DFT results

Y$_{5}$Ga$_{2}$Te in I4/mcm was studied in r2SCAN, where its plasma energy equals 1.73 eV, its rms Fermi velocity ⟨v_F²⟩^(1/2) equals 2.20 ×10⁵ m/s, its resistivity–mean free path product (ρλ) equals 40.5 ×10⁻¹⁶ Ω m², its smallest principal plasma frequency equals 1.68 eV, its max. plasma freq. equals 1.82 eV and its ρ$_{0λ}$ along the best axis equals 38.7 ×10⁻¹⁶ Ω m².

A neutral magnesium vacancy defect (VMg) in Mg$_{30}$CdZnO$_{32}$ in P4/mmm (site 8t at 0.25 0.5 0.25, Mg-rich) was studied in r2SCAN, where its formation energy E$_{f}$ equals 7.36 eV.

Within HSE06, TlCoMnCl6 in P1 is found to have a computed direct band gap of 1.21 eV and a computed band gap including spin-orbit coupling of 1.07 eV.

Within r²SCAN with HSE06 band edges, a sulfur-for-nitrogen substitution (SN) in Sr$_{2}$TaN$_{3}$ in C2/c (Wyckoff position 8f (0.17, 0.34, 0.37)) is found to have a ZPL (h⁺ capture at q = 0) of 2.50 eV, a reorganization energy for hole capture by the q = 0 defect of 0.81 eV, an average vibrational quantum for hole capture by a center of charge 0 of 48 meV, a lower-bound Huang-Rhys factor for capture of a hole by the defect with charge 0 of 16.8 and an emission maximum assuming radiative hole capture by a center of charge 0 of 1.69 eV.

EuY$_{2}$TaO$_{7}$ in Cmcm was studied in r2SCAN, where its m*$_{h}$,∥c equals 1.4 m0, its effective hole mass parallel to b equals 5.1 m0 and its hole mass along the a-axis equals 6.0 m0.

Within r2SCAN, CuPO$_{4}$ in Pnma (remark: elastically unstable) is found to have an elastic stiffness C44 of -18.5 GPa, an elastic stiffness C55 of 29.2 GPa and an elastic stiffness C66 of -5.5 GPa.

Within r2SCAN, ScZrIr2 in P4/mmm is found to have a rigidity modulus of 71.2 GPa, a Young's modulus (Y) of 189 GPa, a Poisson's coefficient ν of 0.33, a mass density of 12.6 g/cm^3, an inverse volume compressibility of 183 GPa and a Ranganathan–Ostoja-Starzewski anisotropy index of 0.04.

C substituting for O in LaNiO2 in P4/mmm (1 in 16) was studied in PBEsol, where its electronic DOS in a window of about ±0.4 eV centered on the Fermi energy equals 0.339 states/eV per atom, its spin polarisation of the electronic states near the Fermi level equals -7.36 %, its net spin magnetic moment per cell equals 1.605 μ_B and its maximum site-projected spin moment equals 0.718 μ_B.

Within r²SCAN+U, Li$_{6}$Cr$_{2}$O$_{7}$ in P$\bar{1}$ is found to have a ⟨V$_{Bader}$⟩(Li) of 3.0 Å3, a ⟨V$_{Bader}$⟩(Cr) of 6.8 Å3 and a ⟨V$_{Bader}$⟩(O) of 14.2 Å3.

CaLaAgFeO6 in P1 was studied in r²SCAN+U, where its formation energy from the elements equals -2.10 eV/atom.

Ga$_{2}$S$_{3}$ in Cmc2$_{1}$ (calculated at 600 K) was studied in r²SCAN+rVV10, where its upper cut-off frequency enclosing 50% of the integrated spectral thermal conductivity κ(ω) for 100 nm grains equals 48 cm⁻¹ and its upper cut-off frequency enclosing 90% of the integrated spectral thermal conductivity κ(ω) for 100 nm grains equals 148 cm⁻¹.

Within PBEsol, FeAl$_{2}$B$_{2}$ in P4/mbm is found to have a formation energy from the elements of -0.23 eV/atom.

KLiBeH4 in Pnma (reaction: emptying_H2) was studied in the RPA on a reaction (on r²SCAN's orbitals, with some energies from r²SCAN) (remark: from its rivals), where its mean ΔE$_{RPA}$ for complete H$_{2}$ loss equals 1.35 eV per molecule.

C$_{26}$H$_{24}$CuN$_{6}$O$_{6}$ in P$\bar{1}$ was studied in HSE06, where its computed direct band gap equals 3.77 eV.

Mn3(AsO4)(OH)4 in Pnma was studied in r²SCAN+U, where its largest local moment equals 4.23 μ_B, its μ$_{0M}$ equals 0.00 T and its energy gain of the FM state over the most stable alternative spin configuration equals -8 meV per magnetic atom.

Within r²SCAN+rVV10, a neutral nickel antisite on the zirconium site (NiZr) in ZrNbNiP in P2$_{1}$/m (32-atom supercell) is found to have an electronic DOS in a window of about ±0.4 eV centered on the Fermi energy of 0.677 states/eV per atom.